DFT results

compound  space group  functional  remark  highest-frequency Γ mode without LO–TO splitting [cm⁻¹]
SrIn4AgPd2  Immm  PET-OMat-S (machine-learned potential)  without LO-TO splitting  161